Within HSE06+D3, GeCl2Br2 in C2/c (at p = 3 GPa) is found to have a distance from Cl to its farthest first-shell neighbor of 2.113 angstrom and a relative volume change of -25.14 %. Rb2HfCl2I4 in C2/m (+1% uniaxial strain parallel to [100]) was studied in HSE06, where its distance from Cl to its farthest first-shell neighbor equals 2.428 angstrom.